Computed values

With PET-MAD-S 1.6 (machine-learned potential), we obtain for Sc3Ga4Si2 [P-62m] an elastic constant C44 of 33.26 GPa, a νH of 0.319, a polycrystalline longitudinal sound velocity of 5.091 km/s, a polycrystalline transverse sound velocity of 2.623 km/s and a ΘD (elastic) of 337.0 K.
Calculations on Nb8Rh [I4/mmm] with PET-MAD-S 1.6 (machine-learned potential) yield an elastic constant C44 of 28.91 GPa, a νH of 0.372, a polycrystalline longitudinal sound velocity of 4.590 km/s, a polycrystalline transverse sound velocity of 2.071 km/s and a ΘD (elastic) of 267.3 K.
Calculations on HfAgZn2 [Fm-3m] (at the lattice parameters of LaAgZn2) with HSE06 yield an elastic constant C44 of 19.97 GPa, a νH of 0.300, a polycrystalline longitudinal sound velocity of 2.232 km/s, a polycrystalline transverse sound velocity of 1.194 km/s and a ΘD (elastic) of 143.6 K.
With MS2, we obtain for body-centered cubic K (remark: from a calculation that gave no moduli) an elastic constant C44 of 2.6 GPa and an elastic constant C66 of 2.6 GPa. When it is measured, the C44 is 1.88 GPa (single crystal, 298 K, adiabatic).